DFT results

| formula | symmetry | functional | result |
|---|---|---|---|
| trigonal Hf3SrBa2O9 | P-3m1 | PBE | unit-cell volume 219.2 Å³; number of formula units Z 1 |
| monoclinic PaLuSr2O6 | P21/c | r2SCAN | unit-cell volume (Z = 2) 304.8 Å³ |
| hexagonal Ag3Sb | P-6m2 | PBEsol | unit-cell volume (4 atoms) 76.81 Å³ |
| trigonal Al6P2NAs3 | P31m | PBE | unit-cell volume (12 atoms) 238.4 Å³ |
| monoclinic Al7N2P3As2 | Cm | SevenNet-0 (machine-learned potential) | unit-cell volume 497.5 Å³; number of formula units Z 2 |
| CdZnI3Br | P1 | r²SCAN+D3(BJ) | unit-cell volume 233.6 Å³; number of atoms in the cell 6 |
| monoclinic MnCdS2 | Cm | PBE | unit-cell volume 188.7 Å³; number of atoms in the cell 8 |
| tetragonal AlPt | P4/mmm | PET-OMat-S (machine-learned potential) | unit-cell volume (Z = 1) 29.52 Å³ |
| rhombohedral AlIn3P4 | R3m | GFN1-xTB (tight binding) | unit-cell volume (hexagonal axes) 602.8 Å³; number of atoms in the cell 24 |
| orthorhombic Pt5Hf | Cmmm | HSE06 | unit-cell volume (Z = 2) 189.4 Å³ |
| Er3Zn4Si4 | C2/m | r2SCAN | unit-cell volume 406.1 Å³; number of formula units Z 2 |
| tetragonal BaGeAs2 | I-42d | r2SCAN | unit-cell volume (Z = 4) 456.0 Å³ |
| rhombohedral BiAgP2Se6 | R-3 | r²SCAN+rVV10 | unit-cell volume (hexagonal axes, Z = 6) 1540 Å³ |
| orthorhombic Hf2SeS | Imma | PBEsol | unit-cell volume 288.5 Å³; number of formula units Z 4; volume per atom 18.03 Å³ |
| orthorhombic Sr2NaAsO4 | Pmn21 | r2SCAN | unit-cell volume 250.7 Å³; number of atoms in the cell 16; volume per atom 15.67 Å³ |
| HgZnTe2 | P3m1 | PBE+D3 | unit-cell volume (4 atoms) 126.1 Å³ |